Within r²SCAN + SOC, n-type carriers in CaTe2F10 [C2/c] is found to have an absolute Seebeck coefficient S(T = 300 K) at doping level N = 1e+18 cm⁻³ of -636 μV K⁻¹, an absolute Seebeck coefficient S(T = 300 K) at doping level N = 1e+19 cm⁻³ of -438 μV K⁻¹, an absolute Seebeck coefficient S(T = 300 K) at doping level N = 1e+20 cm⁻³ of -246 μV K⁻¹ and an absolute Seebeck coefficient S(T = 300 K) at doping level N = 1e+21 cm⁻³ of -81 μV K⁻¹.